First-principles data

We ran DFT-r2SCAN on Rh2MnAl (space group P4/mmm, no. 123) and found that its ρλ figure of merit along the worst transport axis is 14.9 ×10⁻¹⁶ Ω m² and its transport spin polarisation is 2 %. We ran r²SCAN+rVV10 on monolayer ZrSe3 on Tl(0001) (remark: the sheet didn't stay whole) and found that its work of separation without relaxation is 0.955 J/m2, its interlayer distance is 2.932 Å and its WF of the contact is 3.705 eV. We ran DFT-r2SCAN on Hf3Fe2Zn (space group P4/mmm, no. 123) and found that its ρλ figure of merit along the worst transport axis is 73.7 ×10⁻¹⁶ Ω m². We ran DFT (LDA) on a neutral interstitial hydrogen atom (H(i)) in K3BiAs6Se12 (space group P-3, no. 147) (44-atom cell) and found that its net spin magnetic moment per cell is 1 Bohr magnetons and its maximum atom-resolved spin moment is 0.343 Bohr magnetons.